Calculated properties

Calculations on Mg3Hf2Zr2 (Cmmm) with r²SCAN yield a 400–700 nm absorption cross section per volume of a sphere in water in the small-particle limit of 13 μm²/μm³ and a 700–1350 nm absorption cross section per volume of a sphere in water in the small-particle limit of 3.2 μm²/μm³. Calculations on Mn2FeTaO6 (manganese iron tantalum oxide) (R3, No. 146) with r2SCAN+U yield a Ta–O nearest-neighbor distance of 1.93 Å, a Fe–O nearest-neighbor distance of 1.96 Å and a Mn–O nearest-neighbor distance of 2.08 Å. Calculations on a (100)-oriented surface of Ba3MgO (barium magnesium oxide) (Pm-3m, No. 221) (top layer Ba2O, then BaMg) with r2SCAN+rVV10 yield a work function of 2.38 eV. Calculations on the La-In-Al compound La3InAl2 (P-3m1, No. 164) with r²SCAN yield a mean La Bader volume of 25.8 Å3, a mean In Bader volume of 33.4 Å3 and a mean Al Bader volume of 31.2 Å3.